{"formula": "cubic KSrCeNbO₆", "sg": "#216", "xc": "r2SCAN+rVV10", "magnetic moment [μB/atom]": 0.00}